Calculated properties

1. Tl2Cu2GeTe4 (Fmm2): r2SCAN+rVV10 mean Bader effective charge QB of Tl 0.46 e, mean Bader effective charge QB of Cu 0.21 e, mean Bader effective charge QB of Ge 0.42 e, mean Bader effective charge QB of Te -0.44 e
2. Br3NRa3 (C2/m, No. 12): r2SCAN+rVV10 mean Bader effective charge QB of Ra 1.47 e, mean Bader effective charge QB of N -1.89 e, mean Bader effective charge QB of Br -0.84 e
3. C23H15BrO (P21): r2SCAN+rVV10 mean Bader effective charge QB of C 0.02 e, mean Bader effective charge QB of H 0.06 e, mean Bader effective charge QB of O -1.16 e, mean Bader effective charge QB of Br -0.11 e
4. HfMg2Ti (R3m, No. 160): r2SCAN mean Bader effective charge QB of Mg 0.57 e, mean Bader effective charge QB of Hf -1.01 e, mean Bader effective charge QB of Ti -0.12 e
5. In3Mg3Pd2Pt (P-62m, No. 189): r2SCAN mean Bader effective charge QB of Mg 1.58 e, mean Bader effective charge QB of Pd -1.20 e, mean Bader effective charge QB of Pt -2.38 e, mean Bader effective charge QB of In 0.01 e
6. FeVO4·H2O (P-1, No. 2): r2SCAN+U mean Bader effective charge QB of Fe 2.02 e, mean Bader effective charge QB of V 2.31 e, mean Bader effective charge QB of O -1.12 e, mean Bader effective charge QB of H 0.64 e
7. Zr2C (P42/mnm): r2SCAN mean Bader effective charge QB of Zr 1.21 e, mean Bader effective charge QB of C -2.42 e
8. Cu6SiZn3 (P21/m, No. 11): r2SCAN mean Bader effective charge QB of Cu -0.10 e, mean Bader effective charge QB of Zn 0.20 e, mean Bader effective charge QB of Si 0.00 e